{"compound": "Ce₂AcUS₈", "space_group": "Pmmm", "method": "DFT-r2SCAN", "magnitude of the U spin magnetic moment with spin-orbit coupling [μ_B]": 1.04}
{"compound": "NiPt₂", "space_group": "Pnma", "method": "DFT-r2SCAN", "magnitude of the Ni spin magnetic moment with spin-orbit coupling [μ_B]": 1.05, "magnitude of the Pt spin magnetic moment with spin-orbit coupling [μ_B]": 0.28, "spin contribution to the total magnetic moment with SOC [μB per formula unit]": 1.53}
{"compound": "RuPt₅", "space_group": "C2/m", "method": "DFT-r2SCAN", "magnitude of the Ru spin magnetic moment with spin-orbit coupling [μ_B]": 0.99}
{"compound": "MnHf(SO₄)₃", "space_group": "R3c", "method": "r2SCAN+U", "magnitude of the Mn spin magnetic moment with spin-orbit coupling [μ_B]": 4.28}
{"compound": "LiTlCuF₆", "space_group": "P3̄1c", "method": "DFT-r2SCAN", "magnitude of the Cu spin magnetic moment with spin-orbit coupling [μ_B]": 0.78}
{"compound": "TlCuAsO₄", "space_group": "C2/c", "method": "DFT-r2SCAN", "magnitude of the Cu spin magnetic moment with spin-orbit coupling [μ_B]": 0.64}
{"compound": "Ta₄FeNi", "space_group": "P4/mcc", "method": "DFT-r2SCAN", "magnitude of the Fe spin magnetic moment with spin-orbit coupling [μ_B]": 1.55, "spin contribution to the total magnetic moment with SOC [μB per formula unit]": 0.78}
{"compound": "RbMgNpBr₆", "space_group": "P3̄1c", "method": "r2SCAN+rVV10", "magnitude of the Np spin magnetic moment with spin-orbit coupling [μ_B]": 3.63, "spin contribution to the total magnetic moment with SOC [μB per formula unit]": 3.88}
{"compound": "CsK2PuO5", "space_group": "Immm", "method": "r2SCAN+U", "magnitude of the Pu spin magnetic moment with spin-orbit coupling [μ_B]": 1.07}
{"compound": "NiPt₃", "space_group": "Pmm2", "method": "DFT-r2SCAN", "magnitude of the Ni spin magnetic moment with spin-orbit coupling [μ_B]": 1.09, "spin contribution to the total magnetic moment with SOC [μB per formula unit]": 1.65}
{"compound": "WMn3Pd12", "space_group": "P4/mmm", "method": "DFT-r2SCAN", "magnitude of the Mn spin magnetic moment with spin-orbit coupling [μ_B]": 4.19, "spin contribution to the total magnetic moment with SOC [μB per formula unit]": 14.04}
{"compound": "RhPt₃Cu", "space_group": "P2₁/m", "method": "DFT-r2SCAN", "magnitude of the Rh spin magnetic moment with spin-orbit coupling [μ_B]": 0.55, "magnitude of the Pt spin magnetic moment with spin-orbit coupling [μ_B]": 0.15, "spin contribution to the total magnetic moment with SOC [μB per formula unit]": 1.00}
{"compound": "SnWF₆", "space_group": "C2/c", "method": "r2SCAN+U", "magnitude of the W spin magnetic moment with spin-orbit coupling [μ_B]": 0.89, "spin contribution to the total magnetic moment with SOC [μB per formula unit]": 1.96}
{"compound": "RbHgMnCl₅", "space_group": "C2/c", "method": "r2SCAN+U+rVV10", "magnitude of the Mn spin magnetic moment with spin-orbit coupling [μ_B]": 4.32}
{"compound": "Fe15Ir", "space_group": "Pm-3m", "method": "DFT-r2SCAN", "magnitude of the Ir spin magnetic moment with spin-orbit coupling [μ_B]": 0.65, "spin contribution to the total magnetic moment with SOC [μB per formula unit]": 40.94}
{"compound": "Ca₇IrN₆", "space_group": "Ibam", "method": "DFT-r2SCAN", "magnitude of the Ir spin magnetic moment with spin-orbit coupling [μ_B]": 0.76}